Simulation summary

PET-OMat-S (machine-learned potential) predicts that hexagonal epsilon-niobium mononitride has a unit cell volume of 88.88 Å³ and a number of atoms in the cell of 8.
PBE+D3 gives antimony tritelluride (R-3m) a unit cell volume (hexagonal axes, 15 atoms) of 486.7 Å³.
r²SCAN gives KWF<sub>4</sub> (Immm) a unit cell volume (Z = 4) of 389.0 Å³.
r²SCAN predicts that Nb<sub>2</sub>Ni<sub>9</sub>Ga (P4/mmm) has a unit cell volume of 140.8 Å³, a number of formula units Z of 1 and a volume per atom of 11.73 Å³.
SevenNet-l3i5 (machine-learned potential) predicts that ordered CuIn<sub>0.5</sub>Ga<sub>0.5</sub>O<sub>2</sub> (R-3m) has a unit cell volume (hexagonal axes, 48 atoms) of 612.1 Å³.
DFT-LDA gives cubic caesium cadmium chloride a unit cell volume of 134.8 Å³ and a number of formula units Z of 1.
r²SCAN predicts that MnVCo<sub>6</sub>Ga<sub>4</sub> (C2/m) (remark: doubtful) has a unit cell volume (24 atoms) of 280.6 Å³.
r²SCAN+rVV10 predicts that Ba<sub>4</sub>Mg<sub>3</sub>Al<sub>5</sub> (P6<sub>3</sub>/mmc) has a unit cell volume (Z = 2) of 688.6 Å³.
r²SCAN gives Ca<sub>3</sub>Co<sub>2</sub>O<sub>7</sub> (Cmc2<sub>1</sub>) a unit cell volume of 517.4 Å³ and a number of atoms in the cell of 48.
PET-OMat-S (machine-learned potential) predicts that In2Si2O7 (C2/m) has a unit cell volume of 273.3 Å³ and a number of atoms in the cell of 22.
r²SCAN predicts that Cs5SiBiAs2 (Pnma) has a unit cell volume of 1503 Å³, a number of atoms in the cell of 36 and a volume per atom of 41.74 Å³.
r²SCAN gives W<sub>2</sub>TiB<sub>2</sub> (P4/mbm) a unit cell volume (Z = 2) of 112.5 Å³.
PET-OMAD-S (machine-learned potential) gives MgCdZn4Te6 (P3m1) a unit cell volume of 358.5 Å³, a number of formula units Z of 1 and a volume per atom of 29.88 Å³.
SevenNet-0 (machine-learned potential) predicts that BaAg2GeSSe3 (Cm) has a unit cell volume (Z = 2) of 434.9 Å³.
r²SCAN+D3(BJ)-ATM predicts that ordered ZrS<sub>0.5</sub>SeTe<sub>0.5</sub> (Cm) has a unit cell volume of 323.1 Å³ and a number of atoms in the cell of 12.
MACE-MPA-0 (machine-learned potential) predicts that CuAg2O (C2/m) has a unit cell volume of 226.2 Å³ and a number of atoms in the cell of 16.
r²SCAN gives Cs2MgI2Cl2 (I4/mmm) a unit cell volume of 524.2 Å³ and a number of formula units Z of 2.
DFT-LDA gives Zr<sub>3</sub>GeAs (Cmcm) a unit cell volume (Z = 4) of 401.1 Å³.
r²SCAN predicts that SrGaH5 (F-43m) has a unit cell volume (28 atoms) of 303.7 Å³.
Stillinger-Weber (force field) gives Cd2HgTe3 (Imm2) a unit cell volume (Z = 2) of 406.6 Å³ and a volume per atom of 33.89 Å³.
r²SCAN predicts that AlB<sub>4</sub>Sb<sub>3</sub>As<sub>2</sub> (R3m) has a unit cell volume (hexagonal axes) of 546.0 Å³, a number of atoms in the cell of 30 and a volume per atom of 18.20 Å³.
r²SCAN+rVV10 gives NaGd<sub>4</sub>As<sub>3</sub>S<sub>2</sub> (R-3m) a unit cell volume (hexagonal axes) of 738.0 Å³, a number of atoms in the cell of 30 and a volume per atom of 24.60 Å³.
r²SCAN gives ZnAc2HfO6 (I4/m) a unit cell volume of 274.6 Å³, a number of atoms in the cell of 20 and a volume per atom of 13.73 Å³.
GGA-PBEsol predicts that Cs<sub>4</sub>IrO<sub>4</sub> (C2/m) has a unit cell volume of 431.4 Å³, a number of atoms in the cell of 18 and a volume per atom of 23.97 Å³.